YCuSn in P4/nmm, no. 129 by PET-OMat-S (machine-learned potential) → volume of the conventional unit cell 133.3 Å³, number of atoms in the cell 6
KBaBi(BO3)2 in C2/m, no. 12 by r2SCAN+rVV10 → volume of the conventional unit cell (44 atoms) 625.2 Å³
Sr2SnS3 in C2/c, no. 15 by PBEsol → volume of the conventional unit cell 621.7 Å³, number of atoms in the cell 24, volume per atom 25.90 Å³
zinc metasilicate ilmenite by PBEsol → volume of the conventional unit cell (hexagonal axes, Z = 6) 271.0 Å³
RbRhUS3 in Cmcm, no. 63 by r2SCAN → volume of the conventional unit cell 578.2 Å³, number of formula units Z 4
Be3CdHg3S7 in R3m, no. 160 by r2SCAN → volume of the conventional unit cell (hexagonal axes, Z = 3) 864.2 Å³
Sc4GaN5 in R-3m by LDA → volume of the conventional unit cell (hexagonal axes) 316.9 Å³, number of atoms in the cell 30
MgCd3STe3 in R3m, no. 160 by PET-OMat-S (machine-learned potential) → volume of the conventional unit cell (hexagonal axes, 24 atoms) 796.5 Å³
BiIn2GaSe6 in R3 by PBE → volume of the conventional unit cell (hexagonal axes) 806.5 Å³, number of formula units Z 3, volume per atom 26.88 Å³
ScHf3Fe4 in R-3m, no. 166 by r2SCAN → volume of the conventional unit cell (hexagonal axes, 24 atoms) 361.9 Å³
Na2Ga2GeS6 in Fdd2, no. 43 by revPBE → volume of the conventional unit cell 2276 Å³, number of formula units Z 8, volume per atom 25.86 Å³
Eu2OI2 in Ibam, no. 72 by r2SCAN → volume of the conventional unit cell (Z = 4) 615.4 Å³, volume per atom 30.77 Å³